Computed values

Task: estimate the HSE06+D3 result for ScWO4 (space group P-1).
Answer: formation energy -2.73 eV per atom